| formula | symmetry | method | result |
|---|---|---|---|
| Pd$_4$BiSe | Imma, No. 74 | r2SCAN | nearest neighbours (Pd–Se) 2.57 Å; nearest neighbours (Pd–Bi) 2.78 Å |
| Ba3Pd2In | P21/c | r2SCAN | nearest neighbours (Pd–In) 2.72 Å; nearest neighbours (Ba–Pd) 3.07 Å |
| Zr$_3$RhSe | Cmcm, No. 63 | r2SCAN | nearest neighbours (Zr–Se) 2.61 Å; nearest neighbours (Zr–Rh) 2.69 Å |
| AgAu3Al2 | C2/m | r2SCAN | nearest neighbours (Au–Al) 2.58 Å; nearest neighbours (Ag–Au) 2.73 Å |
| Ti3Ge | I-4 | r2SCAN | nearest neighbours (Ti–Ge) 2.58 Å |
| BaFe$_2$IrO$_6$(O$_2$) | P$\bar{1}$, No. 2 | r2SCAN | nearest neighbours (O–O) 1.44 Å; nearest neighbours (Fe–O) 1.82 Å; nearest neighbours (Ir–O) 1.90 Å; nearest neighbours (Ba–O) 2.61 Å |
| P$_2$Te$_4$O$_{13}$ | P2$_1$/c, No. 14 | r²SCAN+rVV10 | nearest neighbours (P–O) 1.50 Å; nearest neighbours (Te–O) 1.88 Å |
| C$_{15}$H$_{18}$ClNO | P$\bar{1}$, No. 2 | r²SCAN+rVV10 | nearest neighbours (C–H) 1.08 Å; nearest neighbours (C–C) 1.34 Å; nearest neighbours (O–N) 1.43 Å; nearest neighbours (C–Cl) 1.75 Å |
| GdRuRhGe2 | I-4m2 | r2SCAN | nearest neighbours (Rh–Ge) 2.43 Å; nearest neighbours (Ru–Ge) 2.43 Å; nearest neighbours (Gd–Ge) 3.23 Å |
| Rb2KIrH6 | Fm-3m | r2SCAN | nearest neighbours (Ir–H) 1.68 Å; nearest neighbours (K–H) 2.59 Å; nearest neighbours (Rb–H) 3.06 Å |
| Sr$_2$Ag$_4$Sn$_3$Bi | P$\bar{4}$m2, No. 115 | r2SCAN | nearest neighbours (Ag–Sn) 2.69 Å; nearest neighbours (Ag–Bi) 2.91 Å; nearest neighbours (Sr–Sn) 3.59 Å |
| Ru$_2$Pt | P$\bar{3}$m1, No. 164 | r2SCAN | nearest neighbours (Ru–Ru) 2.57 Å; nearest neighbours (Pt–Pt) 2.71 Å |